zincite (ZnO), vacancy on the O sublattice adjacent to a vacancy on the Zn sublattice
functional: PBE0
binding energy (positive if they attract) (v_O(+2) + v_Zn(0) → v_O–v_Zn(+2)): 1.35 eV
binding energy (positive if they attract) (v_O(+2) + v_Zn(-1) → v_O–v_Zn(+1)): 2.06 eV
binding energy (positive if they attract) (v_O(+2) + v_Zn(-2) → v_O–v_Zn(0)): 2.72 eV

wurtzite GaN (P63mc), Cd on Ga's site next to P on N's site
functional: HSE06
remark: Cd_Ga–P_N(+5) can rearrange into a lower defect; Cd_Ga–P_N(+5) may not be converged; Cd_Ga–P_N can rearrange into a lower defect
binding energy (positive if they attract) (Fermi level at the valence band's top): 3.06 eV